SrRh6B4 [P6/mmm] by r2SCAN => plasma frequency 4.58 eV, rms Fermi velocity 6.69 ×10⁵ m/s, resistivity times mean free path 16.3 ×10⁻¹⁶ Ω m², lowest plasma frequency 3.62 eV, highest plasma frequency 6.06 eV, resistivity times mean free path along best axis 9.91 ×10⁻¹⁶ Ω m²
SrPdAg4 [P-6m2] by r2SCAN => plasma frequency 5.57 eV, rms Fermi velocity 9.10 ×10⁵ m/s, resistivity times mean free path 15.3 ×10⁻¹⁶ Ω m², lowest plasma frequency 5.46 eV, highest plasma frequency 5.80 eV, resistivity times mean free path along best axis 13.5 ×10⁻¹⁶ Ω m²
Sc2AsSe [P63/mmc] by r2SCAN => plasma frequency 3.59 eV, rms Fermi velocity 4.35 ×10⁵ m/s, resistivity times mean free path 17.5 ×10⁻¹⁶ Ω m², lowest plasma frequency 1.91 eV, highest plasma frequency 4.19 eV, resistivity times mean free path along best axis 13.3 ×10⁻¹⁶ Ω m²
ZrRh2IrB (zirconium rhodium iridium boride) [P4/mmm] by r2SCAN => plasma frequency 0.72 eV, rms Fermi velocity 3.05 ×10⁵ m/s, resistivity times mean free path 321 ×10⁻¹⁶ Ω m², lowest plasma frequency 0.57 eV, highest plasma frequency 0.95 eV, resistivity times mean free path along best axis 181 ×10⁻¹⁶ Ω m²